* La10Pb5I2 (Cm, No. 8): r²SCAN cell volume V (Z = 2) 1160 Å³, volume per atom 34.12 Å³
* ZnLaYAl (F-43m, No. 216): AM05 cell volume V 389.5 Å³, number of formula units Z 4, volume per atom 24.34 Å³
* TiSn2S4Se2 (P3m1, No. 156): rev-vdW-DF2 cell volume V (9 atoms) 204.8 Å³, volume per atom 22.75 Å³
* Sr2MnGaO5 (Cmc2_1, No. 36): r²SCAN cell volume V 463.0 Å³, number of formula units Z 4
* PdNi2Ge4 (R-3m): GAM cell volume V (hexagonal axes) 334.6 Å³, number of atoms in the cell 21
* CsGaRe2O6 (P4/mmm, No. 123): PBEsol cell volume V (Z = 1) 133.3 Å³
* Lu7Pt2S2 (Imm2, No. 44): PBE cell volume V (22 atoms) 504.2 Å³
* Cu4Ba2SrCaBi4 (C2/m, No. 12): r²SCAN cell volume V 682.9 Å³, number of formula units Z 2
* LaMgIrZn2 (Imm2): r²SCAN cell volume V (Z = 2) 201.5 Å³
* Bi12TiO20 (I23, No. 197): r²SCAN cell volume V (Z = 2) 1067 Å³
* Zr2WSe7 (Pm, No. 6): r²SCAN+rVV10 cell volume V 1789 Å³, number of formula units Z 8
* K2Cd2GeAs (P4mm): r²SCAN cell volume V 166.4 Å³, number of formula units Z 1, volume per atom 27.74 Å³